| Formula | Space group | System | Functional | Result |
|---|---|---|---|---|
| SrCdMn2F8 | Cmmm | - | r²SCAN+U | theoretical min. direct gap 3.25 eV |
| Ca3Ce2ZrP6 | C2/m | - | r²SCAN | electron effective mass at 19° from the normal to the ab plane 1.1 m₀; m_e* along b 1.5 m₀; m_e* (19° from [100]) 1.9 m₀ |
| Rb2NaGaI4 | P2/m | lattice parameters set to K2NaGaI4 values | HSE06 | theoretical energy band gap 3.72 eV |
| Mg2LaZn2 | I4/mmm | -2% biaxial strain in the (110) plane | SevenNet-l3i5 (machine-learned potential) | wavenumber of the lowest-lying optical phonon at the Brillouin zone centre (negative if imaginary) 56.84 cm^-1 |
| InAlGa2Sb4 | Amm2 | - | LDA | arithmetic mean of the Voigt and Reuss shear moduli 29.63 GPa; Hill Young's modulus E_H 75.00 GPa; polycrystalline Poisson's ratio ν (Hill average) 0.265; estimated Vickers hardness (empirical correlation) 4.475 GPa; polycrystalline P-wave velocity 4.135 km/s |
| Cs2SnAs2O6 | P-3m1 | - | r²SCAN | E(VB) − E(VB−1) 0.00 eV |
| AgZn2AlS4 | I-42m | - | r²SCAN | elastic modulus c11 99.6 GPa; elastic modulus c12 63.2 GPa; elastic modulus c13 64.6 GPa; elastic modulus c33 97.2 GPa; elastic modulus c44 38.4 GPa; elastic modulus c66 40.4 GPa |
| Sr5C4S | Cm | - | r²SCAN+rVV10 | worst-axis ρ_0λ 893 ×10⁻¹⁶ Ω m²; spin polarisation of the current -15 % |